Calculated properties

| crystal | space group | system | method | result |
|---|---|---|---|---|
| C₄H₈Cl₂O | C2/c | - | r2SCAN+rVV10 | ⟨q_Bader⟩(C) 0.27 e; ⟨q_Bader⟩(H) 0.08 e; ⟨q_Bader⟩(O) -1.22 e; ⟨q_Bader⟩(Cl) -0.26 e |
| LaO₃Yb perovskite | - | temp. 300 K | r2SCAN meta-GGA | median mean free path of heat carriers 46 nm; median group speed of heat-conducting phonon modes 2.7 km/s; κ-weighted median phonon relaxation time 15 ps |
| MgSnZr₂ | I4/mmm | - | r2SCAN meta-GGA | formation enthalpy -0.4 eV/atom |
| Bi₃CaPd₁₂ | P4/mmm | - | r2SCAN meta-GGA | plasma frequency 2.40 eV; square root of the mean-square Fermi velocity 3.65 ×10⁵ m/s; electrical resistivity times electron MFP 35.0 ×10⁻¹⁶ Ω m²; smallest intraband plasma frequency 1.66 eV; ω_p,max 2.70 eV; resistivity scaling figure of merit ρλ for the best axis 28.2 ×10⁻¹⁶ Ω m² |
| IrLa₂ | P3̄m1 | - | DFT (PBEsol) | ρ(300 K) 35 uOhm cm |
| Mg₂SnY₃ | P3̄m1 | - | r2SCAN meta-GGA | elastic stiffness C11 111 GPa; elastic stiffness C12 32.6 GPa; elastic stiffness C13 17.5 GPa; elastic stiffness C33 119 GPa; elastic stiffness C44 26.3 GPa; elastic stiffness C14 18.8 GPa |
| LaNaSe₂ | R3̄m | - | r2SCAN+rVV10 | avg. on-site spring constant k of Na 26 N/m; avg. on-site spring constant k of La 120 N/m; avg. on-site spring constant k of Se 76 N/m |
| ordered Zn₀.₂₅Hg₀.₇₅Se | Cm | - | DFT (PBEsol) | cell volume per atom 27 Å^3/atom |
| Ag6Br5F | P3m1 | - | r2SCAN+SOC | valence-band spin splitting Δ_v 0.00 meV; conduction-band spin splitting 0.00 meV |
| ordered ZnSe₀.₂S₀.₈ | P3m1 | - | r2SCAN shifted to the HSE06 gap | long-wavelength refractive index 2.32; high-frequency dielectric constant 5.39; index of refraction n for 589 nm light 2.42; birefringence in the long-wavelength limit 0.020; birefringence Δn at 589 nm 0.021; direct absorption onset at α = 1 μm⁻¹ 3.10 eV |
| AlEu | Pmmn | - | r2SCAN meta-GGA | G 25.1 GPa; Young's modulus E 61.8 GPa; Poisson ratio 0.23; ρ 5.51 g/cm3; inverse volume compressibility 38.5 GPa; universal anisotropy index A^U 0.23 |
| Zn4SeS3 | R3m | interstitial O | the study of a defect in DD-RSH-CAM (with r2SCAN's lattice and size correction) | E_A − E_VBM of the defect (DD-RSH-CAM) 2.26 eV; min(E_T − E_V, E_C − E_T) for the deepest defect level in DD-RSH-CAM 1.10 eV |